First-principles data

C30H26N4S4 [P-1] was studied in r2SCAN+rVV10, where its E<sub>form</sub> equals 0.0 eV per atom.

CeYO<sub>2</sub>Se [Cm] was studied in r2SCAN shifted to the HSE06 gap, where its refractive index at 589 nm for light polarized at 5° to a equals 2.05, its principal refractive index at 589 nm (axis nearly normal to the ab plane) equals 2.12 and its refractive index for 589 nm light polarised parallel to the b-axis equals 2.14.

Within DFT (r2SCAN), a (001)-oriented La<sub>4</sub>Cu<sub>3</sub>MoO<sub>12</sub> surface [P2<sub>1</sub>/m] (outermost layer O, subsurface La<sub>2</sub>MoO<sub>5</sub>, from the bulk band edges) is found to have a surface ionization potential (IP) of 5.3 eV.

Within r2SCAN+D4, Ag<sub>13</sub>Cd<sub>3</sub> [Amm2] is found to have an elastic shear modulus of 28 GPa and an elastic modulus of 78 GPa.

SnS2 on Mo0.75W0.25Se2 was studied in r2SCAN+rVV10 with HSE06 band edges (remark: this method failed a lab check: barrier for holes), where its VBO (Mo<sub>0.75</sub>W<sub>0.25</sub>Se<sub>2</sub> relative to SnS<sub>2</sub>) equals 1.82 eV.

Within r2SCAN with HSE06 band edges, the cesium vacancy (V<sub>Cs</sub>) in CsNbB<sub>2</sub>O<sub>6</sub> [Pmn2<sub>1</sub>] (remark: further charges may be stable) is found to have a number of unpaired electrons in the 0 charge state of 1 and a number of unpaired electrons in the -1 charge state of 0.00.

Within r2SCAN+rVV10 with HSE06 band edges, a lithium dopant on a cadmium site (Li<sub>Cd</sub>) in CdGa<sub>4</sub>Sb<sub>4</sub>Se [R3m] (growth conditions most conducive to defect formation) is found to have a defect formation energy with E<sub>F</sub> halfway between the VBM and CBM of 0.16 eV.

Within DFT (r2SCAN), CaAl2Si3O10·3H2O [Cc] is found to have an average Bader volume per Ca atom of 12.3 Å³, an average Bader volume per Al atom of 3.5 Å³, an average Bader volume per H atom of 2.0 Å³, an average Bader volume per Si atom of 2.7 Å³ and an average Bader volume per O atom of 18.2 Å³.